Computed values

A H interstitial (H_i) in amorphous Te33.33O66.67 (at.%) was studied in HSE06 (remark: this method missed its lab check; a learned potential made the glass), where its standard deviation of the site distribution of vertical levels for the 0 to +1 transition, referenced to the valence band top equals 0.78 eV and its standard deviation of the site distribution of vertical levels for the 0 to -1 transition, referenced to the valence band top equals 0.28 eV.
Within HSE06, Se on In's site in amorphous In2O3 (remark: this method missed its lab check; a learned potential made the glass) is found to have a standard deviation of the site distribution of vertical levels for the +2 to +1 transition, referenced to the valence band top of 0.14 eV and a standard deviation of the site distribution of vertical levels for the 0 to +1 transition, referenced to the valence band top of 0.43 eV.